Computed values

Crystal, Symmetry, System, Functional, Remark, Result, lab value
Bi6La5Y, C2/m, -, r²SCAN+rVV10, -, shear modulus 31.2 GPa; modulus of elasticity in tension 78.4 GPa; Poisson coefficient 0.26; theoretical density 7.94 g/cm³; bulk modulus 54.0 GPa; universal elastic anisotropy index 1.6, -
cubic InP(100)/tetragonal MgGeAs2(001) heterostructure, -, -, r²SCAN+rVV10, not checked against measurements, valence-band offset (InP minus MgGeAs2) -0.19 eV; conduction-band offset (InP minus MgGeAs2) -0.35 eV, -
BaCu2O2, I41/amd, -, r²SCAN, -, work of adhesion Wad on Pd(001) (r2SCAN) 1.26 J/m^2; r2SCAN interface energy with Pd(001) 1.13 J/m^2; Wad/W_coh with Pd(001) (r2SCAN) 0.36, -
AlO4RbSi, I-4, same cell size and shape as KAlSiO4, HSE06+BSE, -, binding energy E_bind of the lowest momentum-direct exciton 0.958 eV; real part of the complex refractive index at 589 nm with excitonic effects 1.616, unstrained AlO4RbSi (isometric): refractive index 1.531 (at 589 nm)
Ga2GeTe, I-42d, -, r²SCAN+rVV10 shifted to the HSE06 gap, -, computed excess of the optical onset over the energy gap 0.10 eV; photon energy hν at the 10 per micron onset of direct absorption 2.13 eV; α at 589 nm (direct transitions only) 9.2 per μm; ideal solar cell efficiency for a 0.5 μm thick absorber with direct absorption only 29.6 %, -
O10Rh3V2, P42/mnm, "double counting: following, bands: r2scan, kelvin: 600", "r²SCAN+DMFT at 600 K, paramagnetic", -, "Eg (DMFT, paramagnetic) 0.0 eV", -
C16H16ClNO3S, P21, -, r²SCAN+rVV10, -, 2p orbital population per N atom (occupied states) 3.4; N 2p-band center vs. VBM (occupied states) -3.60 eV; 3p orbital population per S atom (occupied states) 4.0; S 3p-band center vs. VBM (occupied states) -2.42 eV; 3p orbital population per Cl atom (occupied states) 5.1; Cl 3p-band center vs. VBM (occupied states) -3.13 eV, -
Cd4PbS5, R3m, -, PET-OMat-S (machine-learned potential), -, formation energy from the elements -0.58 eV per atom, -